{"formula": "SrMoSe4", "sg": "I41/a", "xc": "PET-MAD-S 1.6+D3(BJ) (machine-learned potential)", "wavenumber of the lowest-lying optical phonon at the Brillouin zone centre (negative if imaginary) [1/cm]": 25.99}
{"formula": "CuPd7", "sg": "Fmmm, orthorhombic", "xc": "PBEsol", "wavenumber of the lowest-lying optical phonon at the Brillouin zone centre (negative if imaginary) [1/cm]": 94.85}
{"formula": "Mn5Fe", "sg": "P-62m", "xc": "PBEsol", "wavenumber of the lowest-lying optical phonon at the Brillouin zone centre (negative if imaginary) [1/cm]": 132.4}
{"formula": "Pd3Ta2Zn6Zr", "sg": "Imm2, orthorhombic", "xc": "PET-MAD-S 1.6 (machine-learned potential)", "wavenumber of the lowest-lying optical phonon at the Brillouin zone centre (negative if imaginary) [1/cm]": 28.42}
{"formula": "InN3Sc2", "sg": "P-3m1, trigonal", "case": "+0.5% [0001] uniaxial strain", "xc": "r2SCAN", "wavenumber of the lowest-lying optical phonon at the Brillouin zone centre (negative if imaginary) [1/cm]": 122.4, "orientation-averaged phonon thermal conductivity at room temperature [W m-1 K-1]": 13.60, "lattice thermal conductivity perpendicular to the c axis at room temperature [W m-1 K-1]": 15.04, "lattice thermal conductivity in the c direction at room temperature [W m-1 K-1]": 10.70, "average lattice thermal conductivity of the isotopically pure crystal at room temperature [W m-1 K-1]": 13.61}
{"formula": "Au2In2SbSn", "sg": "P-4m2, tetragonal", "xc": "MACE-MPA-0 (machine-learned potential)", "wavenumber of the lowest-lying optical phonon at the Brillouin zone centre (negative if imaginary) [1/cm]": 37.93}
{"formula": "Au4CuIn", "sg": "P3m1, trigonal", "xc": "SevenNet-0 (machine-learned potential)", "wavenumber of the lowest-lying optical phonon at the Brillouin zone centre (negative if imaginary) [1/cm]": 21.02}
{"formula": "CIn4Cl6O", "sg": "R3m", "xc": "rVV10", "wavenumber of the lowest-lying optical phonon at the Brillouin zone centre (negative if imaginary) [1/cm]": -60.35}